Calculated properties

Compound, Symmetry, Method, Volume of the unit cell (4 atoms) [Å³]
Ir3Ni, Pmmm, PBEsol, 52.91